DFT results

Calculations on NpGeBr₆ (space group C2/m) with HSE06 yield a calculated band gap of 1.96 eV.
Calculations on Sn₂Ge₃ (space group R3m) with HSE12 yield a calculated band gap of 0.00 eV.
With HSE06, we obtain for Al₂Si₂O₅(OH)₄ (space group Cc) a calculated band gap of 7.07 eV.
Calculations on IrNi₅ (space group P-62m) ((0001)-plane biaxial strain: -1.5%) with PBEsol yield a calculated band gap of 0.00 eV.
Calculations on BaAu₂P₄ (space group Fddd) with r2SCAN yield a calculated band gap of 0.46 eV.
Calculations on KSeCN (space group P21/c) with r2SCAN+rVV10 yield a calculated band gap of 4.35 eV.
With HSE06, we obtain for hexagonal potassium bismuthide (space group P6₃/mmc) a calculated band gap of 0.54 eV.
Calculations on Cm₂PN₄ (space group Pnma) with r2SCAN yield a calculated band gap of 0.00 eV.
Calculations on NaBeScTe₃ (space group Cmcm) with HSE06 yield a calculated band gap of 1.53 eV.
Calculations on L12 TiPd₃ (uniaxial [111] strain of -3.6%, laterally clamped) with rSCAN yield a calculated band gap of 0.00 eV.
With HSE06, we obtain for 21R-SiC (space group R3m) (at 8 GPa) a calculated band gap of 2.76 eV. Experiment gives SiC (21R, R3m) at ambient pressure a band gap of 2.86 eV (exciton energy gap, at 4.2 or 6 K).
Calculations on KAg₂TaSe₄ (space group Ama2) with HSE06 yield a calculated band gap of 2.43 eV.
With HSE06, we obtain for the (101) Ta₅Nb₂ surface (space group I4/mmm) (9.7 Å slab) a calculated band gap of 0.00 eV.
With r2SCAN, we obtain for In₃Ga₂Sn₃ (space group P-1) a calculated band gap of 0.00 eV.
With HSEsol, we obtain for AuCu₄Sn (space group F-43m) a calculated band gap of 0.00 eV.
Calculations on ScPtAu₂ (space group P4/mmm) (at the lattice parameters of ScPtPd₂) with r2SCAN+SOC yield a calculated band gap of 0.00 eV.
Calculations on stannite copper zinc silicon selenide with HSE06 yield a calculated band gap of 1.57 eV. As measured, Cu2ZnSiSe4 (orthorhombic, wurtzite-derived, Pmn21) has a band gap of 2.2 eV.
With HSE06, we obtain for Ca2PdO4 (space group Fd-3m) a calculated band gap of 0.00 eV.
Calculations on a (11-20) film of La2Rh (about 8 Å thick, with Y for the outermost La) with HSE06 yield a calculated band gap of 0.00 eV.
Calculations on MgZn₈ (space group I4/mmm) with r2SCAN yield a calculated band gap of 0.00 eV.
Calculations on FePtAs6 (space group C2/m) with r2SCAN (remark: doubtful: the gap is so narrow that the bands may be crossed or inverted) yield a calculated band gap of 0.08 eV.
With G0W0 with spin-orbit coupling, we obtain for K2TeSe3 (space group P21/c) a calculated band gap of 3.11 eV.
Calculations on gold difluoride (AuF₂) (space group Cmce) (-1% uniaxial strain parallel to [001]) with r2SCAN+D3(BJ) yield a calculated band gap of 0.00 eV.
With HSE12s, we obtain for RhPtAl₂ (space group Fm-3m) (at the lattice parameters of RhNiAl₂) a calculated band gap of 0.00 eV.